r2SCAN+U predicts that Cl5Cs2SU in I4mm, #107 has a d_NN(U–S) of 2.39 Å, a d_NN(U–Cl) of 2.60 Å and a d_NN(Cs–Cl) of 3.76 Å.

r2SCAN+rVV10 gives Cs3TmAc2Se6 in C2/m a d_NN(Tm–Se) of 2.88 Å, a d_NN(Ac–Se) of 3.11 Å and a d_NN(Cs–Se) of 3.57 Å.

r2SCAN+rVV10 gives Br2Cl2InOTa in C2, #5 a d_NN(Ta–O) of 1.85 Å, a d_NN(Ta–Cl) of 2.38 Å, a d_NN(Ta–Br) of 2.55 Å and a d_NN(In–Cl) of 3.21 Å.

r2SCAN+rVV10 gives Na2Po2Zn in Ibam, #72 a d_NN(Zn–Po) of 2.77 Å and a d_NN(Na–Po) of 3.22 Å.

r2SCAN+rVV10 gives GeNbTe6 in C2/m, #12 a d_NN(Ge–Te) of 2.70 Å, a d_NN(Ge–Nb) of 2.71 Å, a d_NN(Nb–Te) of 2.87 Å and a Te–Te nearest-neighbor distance of 2.94 Å.

DFT (r2SCAN) gives double perovskite Ca2InO6Os a d_NN(Os–O) of 1.97 Å, a d_NN(In–O) of 2.15 Å and a d_NN(Ca–O) of 2.31 Å.

DFT (r2SCAN) gives Ba3CaO8Ti2 in P-3m1, #164 a d_NN(Ti–O) of 1.78 Å, a d_NN(Ca–O) of 2.30 Å and a d_NN(Ba–O) of 2.43 Å.

r2SCAN+rVV10 gives CaCl6InNp in P-31c, #163 a d_NN(Ca–Cl) of 2.73 Å, a d_NN(Np–Cl) of 2.75 Å and a d_NN(In–Cl) of 3.14 Å.

DFT (r2SCAN) gives Ba2Cr2F2OSe2 in I4/mmm, #139 a d_NN(Cr–O) of 2.09 Å, a d_NN(Ba–F) of 2.62 Å and a d_NN(Cr–Se) of 2.76 Å.

r2SCAN+U+rVV10 predicts that Br9Cr2Cs3Na in P-3m1, #164 has a d_NN(Cr–Br) of 2.53 Å, a d_NN(Na–Br) of 2.85 Å and a d_NN(Cs–Br) of 3.74 Å.

DFT (r2SCAN) gives Na5CuO2Se in P4/mmm a d_NN(Cu–O) of 1.78 Å, a d_NN(Na–O) of 2.30 Å and a d_NN(Na–Se) of 3.05 Å.

DFT (r2SCAN) gives Au4Ba2Ge3Sb in P-4m2, #115 a d_NN(Au–Ge) of 2.60 Å, a d_NN(Au–Sb) of 2.79 Å and a d_NN(Ba–Au) of 3.51 Å.